When SrYS₂ [P4/mmm] is calculated with DFT-r2SCAN, the daylight through a 10 nm film is 90 %, the width of hyperbolic range is 0.00 eV and the mean interband ε2 from 800 to 2500 nm is 0.25.
When oxygen-site carbon in beta-hafnium molybdate (site 8f at 0.15 0.16 0.94) is calculated with r2SCAN with HSE06 band edges (remark: further charges may be stable), the transition level above valence band (+1/0) is 3.42 eV and the transition level below conduction band (+1/0) is 0.95 eV.
We ran r2SCAN+U on Li6Ce4F19 [I23] and found that its states at the Fermi level is 0.61 per eV per atom.
When Hg₄CdS₅ [I4̄m2] is calculated with DFT-PBEsol, the bulk modulus is 60 GPa.
We ran DFT-r2SCAN on Sr3CrN4 [Pbca] and found that its hole mass (along b) is 4.1 m_e, its hole mass (along c) is 6.6 m_e and its hole mass (along a) is 6.9 m_e.
We ran r2SCAN+U shifted to the HSE06 gap on V₄O₅F₇ [P1] and found that its calculated onset above band gap is 0.18 eV, its onset of direct absorption at 10 per μm is 3.34 eV, its direct absorption at 589 nm is 0.00 per μm and its efficiency of an ideal solar cell 0.5 μm thick by direct absorption is 6.8 %.
When Rb₃TeSe [P6̄] is calculated with r2SCAN+rVV10, the volume is 41.3 Å³ per atom.
When NiInCr4Se8 [F-43m] is calculated with DFT-r2SCAN, the bulk over shear modulus is 2.27, the longitudinal sound speed is 4.53 km/s, the transverse sound speed is 2.39 km/s, the mean sound speed is 2.67 km/s, the Debye temperature is 287 K and the minimum lattice thermal conductivity is 0.67 W/(m K).
When tetragonal CuGaS₂(110) on a cubic GaP(110) substrate is calculated with DFT-HSE06, the valence offset (film less substrate) is -0.14 eV.
When RbLa(NH2)4 [C2/c] is calculated with DFT-r2SCAN, the hole mass (at 2° from a) is 2.4 m_e, the hole mass (along b) is 3.1 m_e and the hole mass (at 2° from the normal to the ab plane) is 7.1 m_e.
When amorphous Ta36Ti28Si23Nb13 oxide is calculated with r2SCAN+rVV10 (remark: a learned potential made the glass), the density is 4.864 g/cm³, the Young's modulus is 85.604 GPa, the mean coordination of the cations is 5.071, the mean bond length is 1.869 Å and the formation energy is -3.039 eV/atom.
We ran r2SCAN+rVV10 on the rhombohedral PdCoO₂(011̄2)/cubic InSb(100) interface and found that its shortest distance across is 2.33 Å and its interface dipole is 0.764 eV.
When NaZnF4 [P21/c] is calculated with r2SCAN shifted to the HSE06 gap, the calculated onset above band gap is 0.04 eV, the onset of direct absorption at 10 per μm is 2.00 eV, the direct absorption at 589 nm is 27 per μm and the efficiency of an ideal solar cell 0.5 μm thick by direct absorption is 22.6 %.
We ran DFT-r2SCAN on the complex formed by hafnium-site zirconium and hafnium-site zirconium in baddeleyite-type hafnium oxide and found that its binding energy (positive if they attract) (Zr_Hf(0) + Zr_Hf(0) → Zr_Hf–Zr_Hf(0)) is 0.00 eV and its binding energy (positive if they attract) (Zr_Hf(-1) + Zr_Hf(0) → Zr_Hf–Zr_Hf(-1)) is 0.10 eV.
When C₂H₃InO₅ [I4̄2d] is calculated with r2SCAN and r2SCAN+rVV10 (remark: signs depend on the cell's orientation), the Pockels coefficient (r41) is 0.22 pm/V and the Pockels coefficient (r63) is 0.14 pm/V.
When C₅H₉Br₄FeN₂ [P2₁] is calculated with r2SCAN+rVV10, the largest spin moment within a sphere is 3.77 μB and the best other order less best altermagnet is -0.5 meV per magnetic atom.